First-principles data

With r2SCAN meta-GGA, we obtain for TiNbAlB₆ (P6̄m2) a crystal density of 4.95 g/cc, a cohesive energy of 6.39 eV/atom and an electronic DOS g(E_F) of 0.17 per eV per atom.